Formula  Symmetry  Method  Result
Ti₃N₃F  P4/mmm, #123  DFT-r2SCAN  volume of the unit cell 71.26 Å³; number of formula units Z 1
SiGe₇P₁₆  R3̄, #148  DFT-PBEsol  volume of the unit cell (hexagonal axes) 1235 Å³; number of formula units Z 3; volume per atom 17.16 Å³
Ga₂AlB₃N₆  P3m1, #156  DFT (LDA)  cell volume 116.7 Å³; number of atoms in the cell 12
A15 Nb₃Pt  -  DFT-PBEsol  unit cell volume (Z = 2) 135.2 Å³
Pt₂V₂O₇  Fd3̄m, #227  PBE+U  conventional cell volume 936.3 Å³; number of formula units Z 8
hexagonal HfRuP  -  PET-MAD-S 1.6 (machine-learned potential)  cell volume V (Z = 3) 134.5 Å³
Cd₂MgZn₃S₆  Pm, #6  DFT-PBEsol  volume of the unit cell 258.9 Å³; number of formula units Z 1; volume per atom 21.57 Å³
LaZnPO  P4/nmm  DFT-r2SCAN  cell volume V 145.0 Å³; number of atoms in the cell 8; volume per atom 18.12 Å³
Ba₂BiMnO₆  Fm3̄m, #225  r2SCAN+U  unit-cell volume (40 atoms) 560.8 Å³
Y₂Rh₃IrP₄  P4̄m2, #115  DFT-r2SCAN  volume of the unit cell (Z = 1) 158.8 Å³; volume per atom 15.88 Å³
LiSb3O8  Immm  DFT-HSE06  unit-cell volume 266.6 Å³; number of atoms in the cell 24
CsNaZnS2  I-4m2  DFT-r2SCAN  cell volume (Z = 2) 257.4 Å³
ZnBeSi₂N₄  Pmn2₁, #31  DFT-HSE06  unit-cell volume 147.4 Å³; number of formula units Z 2
ScGe  P21/m  DFT (LDA)  volume of the unit cell 71.97 Å³; number of atoms in the cell 4
ScZnTlC₂  P4̄m2, #115  RPBE  unit cell volume 91.80 Å³; number of atoms in the cell 5
Ti₄MoB₂HTe  P4/mbm, #127  DFT-r2SCAN  unit cell volume 233.1 Å³; number of atoms in the cell 18
BAl₃Sb₂As₂  Cmm2, #35  DFT-r2SCAN  volume of the conventional unit cell (Z = 2) 373.8 Å³
YNiPt  P6̄2m, #189  DFT-r2SCAN  unit cell volume (9 atoms) 157.0 Å³
RhGe  Pnma, #62  r2SCAN+D3  volume of the conventional unit cell 118.8 Å³; number of atoms in the cell 8; volume per atom 14.85 Å³
H₂O₂  P4₁2₁2, #92  r2SCAN+D4  unit-cell volume (Z = 4) 119.0 Å³
ZnAl₂SnP₄  I4̄, #82  DFT-r2SCAN  volume of the conventional unit cell (16 atoms) 344.3 Å³
AuAg  R-3m  PET-OMat-S (machine-learned potential)  unit cell volume (hexagonal axes, 6 atoms) 107.0 Å³
BaZn3  Cmcm  DFT-r2SCAN  volume of the conventional unit cell (Z = 4) 381.0 Å³
ε-FeSi-type NiSi  -  PET-MAD-S 1.6 (machine-learned potential)  cell volume V 89.33 Å³; number of formula units Z 4
RbKCsP  P6₃mc, #186  DFT-HSE06  conventional cell volume (8 atoms) 333.6 Å³
MgCu₅O₆  P3m1, #156  MACE-MPA-0 (machine-learned potential)  unit cell volume (12 atoms) 140.4 Å³; volume per atom 11.70 Å³
bixbyite Y₂O₃  -  DFT-r2SCAN  cell volume (80 atoms) 1195 Å³; volume per atom 14.94 Å³
CeZr₃Sb  P4/nmm, #129  r2SCAN+rVV10  unit cell volume 260.1 Å³; number of atoms in the cell 10
KLi₂(OH)₃  P2₁/m, #11  r2SCAN+rVV10  unit-cell volume (Z = 2) 165.4 Å³; volume per atom 9.190 Å³
HfZrTi₄Mo₂C₆  Pm, #6  DFT-PBEsol  volume of the conventional unit cell 166.7 Å³; number of formula units Z 1
D019 MoCo₃  -  DFT-PBEsol  volume of the conventional unit cell 88.62 Å³; number of formula units Z 2
MgLaZn₂In  F222, #22  r2SCAN+SOC  volume of the conventional unit cell (20 atoms) 449.4 Å³